Computed values

Mn6PdBi6 [P-62m, hexagonal] was studied in r2SCAN, where its magnetic moment per formula unit equals 23.9 μB.

Within r2SCAN, LaFeGe3 [I4mm, tetragonal] is found to have a magnetic moment of 1.21 μB per formula unit.

Within LDA, L12 Ni3Pd [Pm-3m, cubic] is found to have a net moment of 2.40 μB/formula unit.

Mg11CdP4N4 [Cm, monoclinic] was studied in r2SCAN, where its total spin moment equals 0.00 μB/formula unit.

Sr5B4TeO14 [P4/mnc] was studied in HSE06, where its magnetic moment equals 0.00 μB per formula unit.

Within PBEsol, EuSi2 [P6/mmm] (remark: not the ground state) is found to have a magnetic moment per formula unit of 6.82 μB.

FeZnS3O8 [C2, monoclinic] was studied in r2SCAN, where its net moment equals 0.00 μB per formula unit.

Within r2SCAN, BaCa2CuF8 [P-1, triclinic] is found to have a total magnetic moment of 0.00 μB/formula unit.

Within WC, Mn6AuGaC2 [P4/mmm, tetragonal] (remark: another spin order may be lower) is found to have a net moment per formula unit of 13.65 μB.

SrAgP [P63/mmc, hexagonal] was studied in HSEsol, where its total magnetic moment equals 0.00 μB per formula unit.

Within WC, ScMnCo [Imma] (remark: not the ground state) is found to have a magnetic moment of 1.25 μB/formula unit.

SnAsBr [P3m1, trigonal] was studied in r2SCAN+rVV10, where its total magnetic moment equals 0.00 μB/formula unit.